DFT results

## ErTlSeTe (R3m)
r²SCAN results
remark: another spin order may be lower
net magnetic moment: 2.97 μB per formula unit

## neptunium manganese boride (NpMnB4) (Cmmm)
r²SCAN results
net magnetic moment: 0.00 μB per formula unit

## Cu2CdGeTeSe3 (Cm)
r²SCAN+rVV10 results
net magnetic moment: 0.00 μB per formula unit

## iron cobalt boride (FeCoB2) (Pmn2_1)
PBEsol results
net magnetic moment: 1.05 μB per formula unit

## magnesia (MgO) (Fm-3m)
HSE06 results
net magnetic moment: 0.00 μB per formula unit

## Mn2Fe4CdPb (R-3m)
TPSS results
remark: another spin order may be lower
net magnetic moment: 15.15 μB per formula unit

## Eu2SnSeTe2 (Immm)
PBEsol results
remark: another spin order may be lower
net magnetic moment: 13.94 μB per formula unit

## HfTe5 (Cmcm)
r²SCAN+rVV10 results
net magnetic moment: 0.00 μB per formula unit

## copper cadmium tin oxide (Cu2Cd3Sn3O8) (P4mm)
PBE+D3(BJ) results
net magnetic moment: 0.19 μB per formula unit

## RuFe6 (C2/m)
r²SCAN results
remark: another spin order may be lower
net magnetic moment: 16.17 μB per formula unit

## Hf7Zr(CN2)4N8 (P3m1)
r²SCANh results
net magnetic moment: 0.00 μB per formula unit

## zirconium vanadium sulfide (ZrV2S5) (P-1)
r²SCAN+rVV10 results
net magnetic moment: 0.00 μB per formula unit

## lead chloride iodide (PbICl) (Pnma)
PBE results
net magnetic moment: 0.00 μB per formula unit

## hafnium mercury boride (Hf3Hg2B4) (P-3m1)
r²SCAN results
net magnetic moment: 0.00 μB per formula unit

## V6GaPb intermetallic (Pm-3)
PBE results
remark: another spin order may be lower
net magnetic moment: 1.73 μB per formula unit

## lithium silver chloride (LiAg2Cl3) (P-3m1)
r²SCAN results
net magnetic moment: 0.00 μB per formula unit